We ran r²SCAN with spin–orbit coupling on conduction electrons in HfBaOS2 (space group P4/mmm) and found that its peak relaxation-time-normalized power factor at 300 K is 4.2 ×10¹⁰ W/(m K² s), its peak relaxation-time-normalized power factor at 600 K is 12 ×10¹⁰ W/(m K² s) and its peak relaxation-time-normalized power factor at 900 K is 22 ×10¹⁰ W/(m K² s).

When Ag2Cr2SnS6 (silver chromium tin sulfide) (space group C2/m) is calculated with r2SCAN meta-GGA, the vibrational Helmholtz free energy at 50 K is 39 meV per atom, the vibrational Helmholtz free energy at 100 K is 35 meV per atom, the vibrational Helmholtz free energy at 200 K is 18 meV per atom, the vibrational Helmholtz free energy at 298 K is -9 meV per atom, the vibrational Helmholtz free energy at 600 K is -133 meV per atom and the vibrational Helmholtz free energy at 1000 K is -355 meV per atom.

When conduction electrons in alpha-Zn3BO7P is calculated with HSE06 with spin–orbit coupling, the absolute Seebeck coefficient S(T = 900 K) at doping level N = 1e+18 cm⁻³ is -533 μV K⁻¹, the absolute Seebeck coefficient S(T = 900 K) at doping level N = 1e+19 cm⁻³ is -337 μV K⁻¹ and the absolute Seebeck coefficient S(T = 900 K) at doping level N = 1e+20 cm⁻³ is -155 μV K⁻¹.

We ran r2SCAN meta-GGA on intermetallic Ir3PtSn4 (space group P63/mmc) and found that its compression modulus is 165 GPa.

We ran r2SCAN meta-GGA on intermetallic ErHg2Cd (space group Fm-3m) and found that its resistivity ρ at 300 K is 12.2 μΩ·cm.

We ran r2SCAN meta-GGA on La4NiAu3 (space group Pmm2) and found that its average Bader volume of La is 23.9 Å^3, its average Bader volume of Ni is 24.4 Å^3 and its average Bader volume of Au is 31.0 Å^3.

When intermetallic BaPtAl2 (space group Cmcm) is calculated with rMS-RPBEl, the mean density of states in a window of roughly ±0.2 eV centred on E_F is 0.558 states/eV per atom.

We ran r2SCAN meta-GGA on intermetallic Zr2IrCo (space group R-3m) (in the unit cell of Ti2IrCo) and found that its magnetization M is 0.00 μB per atom.